First-principles data

| formula | space group | functional | result |
|---|---|---|---|
| Be2GeSiAs4 | No. 82 | r2SCAN | unit cell volume 310.2 Å³; number of formula units Z 2; volume per atom 19.39 Å³ |
| anti-ThCr2Si2-type Gd2BiO2 | - | PBEsol | unit cell volume 202.1 Å³; number of atoms in the cell 10 |
| Fe-Ni compound Fe2Ni3 | No. 166 | PBEsol | unit cell volume (hexagonal axes) 160.7 Å³; number of formula units Z 3 |
| Ga2NAs | No. 31 | PBE | unit cell volume 135.8 Å³; number of atoms in the cell 8 |
| indium gallium aluminum phosphide (InGa2Al2P5) | No. 119 | MS-B86bl | unit cell volume (20 atoms) 436.2 Å³; volume per atom 21.81 Å³ |
| niobium vanadium oxide (NbV7O8) | No. 121 | HSE06 | unit cell volume (32 atoms) 320.3 Å³ |
| ScSb3Te6 | R3m | PBE+D3(BJ) | unit cell volume (hexagonal axes) 923.4 Å³; number of atoms in the cell 30 |
| CaPt2AlSn | P4/nmm | AM05 | unit cell volume 198.6 Å³; number of formula units Z 2; volume per atom 19.86 Å³ |
| Be3CdS3Se | No. 160 | PBEsol | unit cell volume (hexagonal axes, 24 atoms) 409.8 Å³ |
| CoNi2Si6 | C2/c | PBEsol | unit cell volume 457.6 Å³; number of atoms in the cell 36; volume per atom 12.71 Å³ |
| Al3P2As | No. 156 | PW91 | unit cell volume 130.1 Å³; number of atoms in the cell 6; volume per atom 21.69 Å³ |
| Li-Ti-Ir compound LiTiIr2 | No. 123 | r2SCAN | unit cell volume (Z = 2) 107.8 Å³ |